1. As2LaRhRu in I-4m2: DFT (r2SCAN) mean atomic volume 19.3 A^3/atom
2. ClCoO in Pmmn: r²SCAN+U+rVV10 mean atomic volume 15.6 A^3/atom
3. In2B2P3Sb in R3m: BLYP mean atomic volume 22.1 A^3/atom
4. Cd7GeSi8As4P12 in P1, no spin: r²SCANh mean atomic volume 21.8 A^3/atom
5. Ag3Ga2LaO6 in C2/m: hybrid DFT (HSE06) mean atomic volume 14.0 A^3/atom
6. Cl3Cs2GeI in Pnma: r²SCAN+rVV10 mean atomic volume 37.2 A^3/atom
7. In2GeSe in I-42d: r²SCAN+rVV10 mean atomic volume 29.2 A^3/atom
8. Nb2MoAl12 in Cm: DFT (r2SCAN) mean atomic volume 16.5 A^3/atom
9. Li2RhSb in F-43m: rev-vdW-DF2 mean atomic volume 15.9 A^3/atom
10. Na3Rh2Se6V in C2/m: DFT (r2SCAN) mean atomic volume 20.6 A^3/atom
11. 1T-CCl2Sc2 in P-3m1: DFT-LDA mean atomic volume 17.0 A^3/atom
12. CaO2Sr in R-3m, (11-20)-plane biaxial strain: -1.5%: rigid-ion Morse (force field) mean atomic volume 14.9 A^3/atom
13. Cu2HfZn3 in P6_3/mmc: DFT (r2SCAN) mean atomic volume 14.4 A^3/atom
14. Mg3Rh2Y4 in P2/m: DFT (r2SCAN) mean atomic volume 24.9 A^3/atom
15. C10H10BaO8S2 in C2/c: r²SCAN+rVV10 mean atomic volume 10.3 A^3/atom
16. GaIrSrTi in F-43m: DFT (PBEsol) mean atomic volume 17.6 A^3/atom
17. Br6SbY in C2: r²SCAN+rVV10 mean atomic volume 34.1 A^3/atom
18. AuCaSi2 in P2_1/m: DFT (r2SCAN) mean atomic volume 19.6 A^3/atom
19. Nb4W5 in I4/mmm, +2.4% [110] uniaxial strain: hybrid DFT (HSE06) mean atomic volume 16.7 A^3/atom
20. AsCHfNb in P-3m1: DFT (r2SCAN) mean atomic volume 15.0 A^3/atom
21. ZrZnCu in P-6m2: DFT-LDA mean atomic volume 14.6 A^3/atom
22. Pt6AlGa in Fm-3m, 1 + 1 superlattice: PET-MAD-S 1.6 (machine-learned potential) mean atomic volume 14.9 A^3/atom
23. Ag2BaS2Se2Sn in C2, (001)-plane biaxial strain: -1%: DFT (r2SCAN) mean atomic volume 26.7 A^3/atom
24. K3Ni4O17Ta3 in P3m1: DFT (r2SCAN) mean atomic volume 10.9 A^3/atom